Computed values

BaSc2(SeO3)4 [P-1] | r2SCAN (remark: has imaginary modes; without LO-TO splitting) | highest Γ-point phonon frequency 883 cm⁻¹
BaPd2Sn2 [P21/m, No. 11] | r2SCAN | barium 5d density of states at the Fermi energy per eV per barium atom 0.48 | palladium 4d density of states at the Fermi energy per eV per palladium atom 0.24 | tin 5s density of states at the Fermi energy per eV per tin atom 0.054 | tin 5p density of states at the Fermi energy per eV per tin atom 0.62
Ba2InLaSe4 [P2/m, No. 10] | r2SCAN and r2SCAN+rVV10 | highest infrared-active longitudinal optical mode frequency 184 cm⁻¹
TeP2O6F2 [P-3], sheet, 1 layer | mTASK | surface electron affinity χ 1.86 eV
Ag2FeNiSe4 [I-4, No. 82] | r2SCAN+rVV10 | max. atomic moment 3.34 μ_B | volume magnetization μ_0M 0.13 T | absolute spin polarisation at the Fermi level 83 %
TiIr5 [Cmmm] | r2SCAN | zz component of the Ti electric-field-gradient tensor in its principal axis system 1.17 ×10²¹ V/m² | η of the EFG at Ti 0.33 | magnitude of e²qQ/h at the Ti site 6.96 MHz | Ti NQR frequency ν_NQR (highest line) 1.47 MHz
monolayer BiOBr in contact with ZrC(100) | r2SCAN+rVV10 | unrelaxed work of separation W_sep 0.388 J/m² | interlayer distance 3.232 Å | contact work function 3.943 eV | change in E_vac after adding the 2D layer 0.427 eV
Ca7O24SnTi8 [I-4m2, No. 119] | HSE06 | net magnetization 0.00 μB/atom
O2Se2SnSr2 [C2/m, No. 12], p-type transport | r2SCAN+SOC | peak thermoelectric power factor per relaxation time at 300 K 17 ×10¹⁰ W/(m K² s) | peak thermoelectric power factor per relaxation time at 600 K 39 ×10¹⁰ W/(m K² s) | peak thermoelectric power factor per relaxation time at 900 K 52 ×10¹⁰ W/(m K² s)
AlMg3Pd4 [Im-3m, No. 229] | EAM (force field) | mean atomic volume 17.4 Å³ per atom
C32H16O6 [P21/c, No. 14], at p = 1 GPa | non-SCC DFTB+LJ (tight binding) | calculated minimum direct band gap 2.461 eV
ordered ScSe0.2S0.8 [Immm, No. 71] | r2SCAN | zz component of the Se electric-field-gradient tensor in its principal axis system 2.17 ×10²¹ V/m² | η of the EFG at Se 0.98
sulvanite-type Cu3Te4V, I-on-Te substitution (I_Te), growth conditions giving the lowest defect formation energy | r2SCAN+rVV10 with HSE06 band edges (remark: further charges may be stable) | formation energy (charge +1, Fermi level at VBM) 0.86 eV | formation energy (charge 0, Fermi level at VBM) 1.27 eV
Fe5Pt [Cmmm, No. 65] | r2SCAN | net magnetization 2.44 μB/atom
AgIO3 [Pca21, No. 29], geometry optimized at the r²SCAN+rVV10 level | HSE06 with spin-orbit coupling | calculated band gap 3.78 eV; vs measured: band gap = 3.4 eV (approximate value)
ordered W0.4Mo0.6S0.4Se1.6 [Cm, No. 8], 2D form, 1 ML | r2SCAN+D3(BJ) | calculated band gap 1.62 eV